DFT results

| crystal | symmetry | theory | electron effective mass [electron masses] |
|---|---|---|---|
| K(O<sub>2</sub>)F<sub>2</sub> | C2/m | r²SCAN+rVV10 | 10.00 |